Computed values

According to r²SCAN+rVV10, BaSnO$_{3}$(100) deposited on LaOBr(001) has a work of separation of 0.456 J/m², a shortest distance across of 2.89 Å and an interface dipole of 1.15 eV.
At the r²SCAN+rVV10 level, Sc$_{3}$InN(110) deposited on LaTaO$_{4}$(001), fit 2 (remark: this method failed a lab check: work of separation) shows a work of separation of 1.91 J/m².
According to r²SCAN+rVV10, Pm-3m CsPbF3(100) on Fm-3m SrSe(100) has a work of separation of 0.57 J/m², a shortest distance across of 2.44 Å and an interface dipole of -1.57 eV.
At the r²SCAN+rVV10 level, Pt(111) deposited on TiRe(111), fit 2 shows a work of separation of 5.54 J/m², a shortest distance across of 2.48 Å and a contact potential of 1.97 eV.
According to r²SCAN+rVV10, I4/mmm In(101) on Fm-3m ScAs(100) has a work of separation of 0.82 J/m², a shortest distance across of 2.81 Å and a contact potential of -0.34 eV.
At the r²SCAN+rVV10 level, I4/mmm WSi2(001) on Fd-3m MgAl2O4(110) (remark: this method failed a lab check: work of separation) shows a work of separation of 1.84 J/m².
At the r²SCAN+rVV10 level, Li(110) deposited on Ni$_{2}$Ge(101) shows a work of separation of 2.25 J/m², a shortest distance across of 2.48 Å and a contact potential of -1.59 eV.
At the r²SCAN+rVV10 level, Pnma PdSi(101) on Fm-3m Au(111) shows a work of separation of 2.24 J/m², a shortest distance across of 2.49 Å and a contact potential of -0.359 eV.
At the r²SCAN+rVV10 level, Sb$_{2}$S$_{3}$(100) deposited on KMgH$_{3}$(110) shows a work of separation of 0.481 J/m², a shortest distance across of 2.27 Å and an interface dipole of 0.317 eV.
According to r²SCAN+rVV10, TmMg(100) deposited on hexagonal NbN(10$\bar{1}$2) has a work of separation of 4.12 J/m², a shortest distance across of 2.19 Å and a contact potential of -0.92 eV.
At the r²SCAN+rVV10 level, CuAlS$_{2}$(110) deposited on Te(10$\bar{1}$0) shows a work of separation of 0.292 J/m², a shortest distance across of 2.74 Å and an interface dipole of 1.02 eV.
According to r²SCAN+rVV10, Pnma PbCl2(100) on Fd-3m Ge(100) has a work of separation of 0.693 J/m², a shortest distance across of 2.27 Å and an interface dipole of 1.12 eV.
At the r²SCAN+rVV10 level, AlB2-type YSi$_{2}$(11$\bar{2}$0) deposited on Pb(111) shows a work of separation of 0.90 J/m², a shortest distance across of 2.87 Å and a contact potential of 0.11 eV.
According to r²SCAN+rVV10, the Ru-ended caesium chloride-type RuSi(111)–Sc(0001) interface (remark: this method failed its lab check) has a work of separation of 4.52 J/m², a work of adhesion (at most twice the metal's surface energy) of 3.00 J/m² and a contact angle of 0 degrees.
According to r²SCAN+rVV10, In(101) on PtCoO2(01−12) (delafossite structure) (remark: this method failed its lab check) has a work of separation of 1.65 J/m², a work of adhesion (at most twice the metal's surface energy) of 1.03 J/m² and a contact angle of 0 degrees.
According to r²SCAN+rVV10, AlP(110) deposited on Mg$_{3}$Sb$_{2}$(0001) has a work of separation of 1.03 J/m², a shortest distance across of 2.47 Å and an interface dipole of 1.51 eV.
At the r²SCAN+rVV10 level, Pnnm PtO2(100) on R3m BaTiO3(11-20) shows a work of separation of 1.84 J/m², a shortest distance across of 1.98 Å and an interface dipole of 2.00 eV.
According to r²SCAN+rVV10, the rutile-type SnO$_{2}$(101)–Al(111) interface (remark: this method failed its lab check) has a work of separation of 2.40 J/m², a work of adhesion (at most twice the metal's surface energy) of 2.06 J/m² and a contact angle of 0 degrees.
According to r²SCAN+rVV10, V$_{5}$Si$_{3}$(110) deposited on InGaAs$_{2}$(100) [zincblende (110)] (remark: this method failed a lab check: work of separation) has a work of separation of 2.39 J/m².
According to r²SCAN+rVV10, Hf$_{5}$Al$_{3}$N(10$\bar{1}$0) deposited on LaRh$_{2}$(100) has a work of separation of 3.76 J/m², a shortest distance across of 2.39 Å and a contact potential of 0.689 eV.
According to r²SCAN+rVV10, LaCuOSe(102) deposited on BaCu$_{2}$O$_{2}$(001) has a work of separation of 1.17 J/m², a shortest distance across of 1.89 Å and an interface dipole of 1.68 eV.
At the r²SCAN+rVV10 level, Nd$_{2}$O$_{2}$Te(103) deposited on GaAs(110) shows a work of separation of 0.606 J/m², a shortest distance across of 1.96 Å and an interface dipole of -0.979 eV.
At the r²SCAN+rVV10 level, Sb$_{2}$Te$_{3}$(0001) deposited on hexagonal BN(0001) shows a work of separation of 0.28 J/m², a shortest distance across of 3.81 Å and an interface dipole of 0.27 eV.
According to r²SCAN+rVV10, hexagonal C(0001) deposited on Sr$_{3}$V$_{2}$O$_{8}$(0001) (remark: this method failed a lab check: work of separation) has a work of separation of 0.376 J/m².
According to r²SCAN+rVV10, GaSb(110) deposited on NaTmS$_{2}$(0001) has a work of separation of 0.205 J/m², a shortest distance across of 3.05 Å and an interface dipole of 0.779 eV.
According to r²SCAN+rVV10, the bixbyite-type Y$_{2}$O$_{3}$(110)–CuPd(110) interface (remark: this method failed a lab check: a work of adhesion's change between two substrates) has a work of separation of 1.30 J/m², a work of adhesion (at most twice the metal's surface energy) of 1.30 J/m² and a contact angle of 109 degrees.
According to r²SCAN+rVV10, ZnAl$_{2}$S$_{4}$(100) deposited on hexagonal CdS(11$\bar{2}$0) has a work of separation of 0.871 J/m², a shortest distance across of 2.30 Å and an interface dipole of 0.540 eV.
At the r²SCAN+rVV10 level, Ta$_{3}$Al$_{2}$C(100) deposited on CdAs$_{2}$O$_{6}$(10$\bar{1}$0) (remark: this method failed a lab check: work of separation) shows a work of separation of 4.19 J/m².
At the r²SCAN+rVV10 level, Fm-3m CeO2(110) on F-43m ZnSe(110) shows a work of separation of 1.18 J/m², a shortest distance across of 1.95 Å and an interface dipole of -2.14 eV.
According to r²SCAN+rVV10, Pt(110) deposited on Co$_{2}$FeAl(110) has a work of separation of 4.87 J/m², a shortest distance across of 2.46 Å and a contact potential of 0.566 eV.
According to r²SCAN+rVV10, hexagonal Si$_{3}$N$_{4}$(10$\bar{1}$0) deposited on Sb$_{2}$Te$_{3}$(0001) has a work of separation of 0.758 J/m², a shortest distance across of 2.08 Å and an interface dipole of 1.66 eV.
At the r²SCAN+rVV10 level, MgF$_{2}$(110) deposited on AlN(10$\bar{1}$0) shows a work of separation of 1.59 J/m², a shortest distance across of 1.79 Å and an interface dipole of 0.248 eV.